Calculated properties

GGA-PBEsol gives CoNiSi2 (space group Pmm2) a net magnetic moment of 0.26 μB/formula unit. r²SCAN gives Pt5Tm (space group Cmmm) (remark: 4f moments left out) a magnetic moment of 0.00 μB/formula unit. r²SCAN gives MoN4Sc3 (space group C2) a magnetic moment of 0.00 μB per formula unit. r²SCAN gives CoNiTi2 (space group P4/mmm) a magnetic moment per formula unit of 0.00 μB. OFR2 gives KO2Tm (space group R-3m) (remark: other calculations of this phase find no net moment) a total magnetic moment per formula unit of 2.00 μB. r²SCAN predicts that B4Ba2Ir5 (space group Fmmm) has a total magnetization of 0.00 μB per formula unit. r²SCAN predicts that Ge4Mn3Ni4 (space group Immm) has a net magnetic moment of 11.50 μB/formula unit. r2SCAN+rVV10 gives AuCs2Cu2I6 (space group C2/m) a total magnetic moment of 0.00 μB/formula unit. r²SCAN gives Ge2Li9 (space group P-1) a total magnetic moment of 0.00 μB/formula unit. HSE gives AsO16P3Sc2V2 (space group Cm) (remark: another spin order may be lower) a total magnetic moment per formula unit of 4.00 μB. r2SCAN+rVV10 gives KGe3As3 (space group Pnma) a total magnetization of 0.00 μB per formula unit. r²SCAN gives Co7Mn (space group P-6m2) a net moment per formula unit of 15.98 μB. r2SCAN+rVV10 gives TlBiCl4 (space group P2/c) a magnetic moment of 0.00 μB/formula unit. TPSS gives cesium trichlorocobaltate(II) (CsCoCl3) (space group P63/mmc) (remark: other calculations of this phase find no net moment) a total magnetic moment per formula unit of 3.0 μB. r²SCAN gives BPt3Sr (space group P4mm) a magnetic moment of 0.00 μB per formula unit. r²SCAN predicts that Co3Ga8Y3 (space group Immm) has a total magnetic moment per formula unit of 0.00 μB. r²SCAN predicts that YAl2 (space group P6/mmm) has a total magnetic moment of 0.00 μB per formula unit. r²SCAN gives B6Co21Mn2 (space group Fm-3m) a magnetic moment per formula unit of 35.90 μB. r²SCAN gives Ba3LaNiO6 (space group R-3c) (remark: another spin order may be lower) a total spin moment per formula unit of 1.00 μB. PBEsol+U+SOC gives PuCl3 (space group P63/m) a magnetic moment of 4.61 μB per formula unit. r²SCAN predicts that Hg2GeS4 (space group I-42m) has a magnetic moment of 0.00 μB per formula unit. r2SCAN+U predicts that MnO8V2Zr (space group I-4) (remark: the magnetic order is undecided) has a total spin moment of 0.00 μB per formula unit. optB88-vdW predicts that CoIr (space group R-3m) has a magnetic moment of 0.00 μB/formula unit. r²SCAN predicts that La4MnSn8 (space group Pmm2) has a magnetic moment of 0.00 μB per formula unit.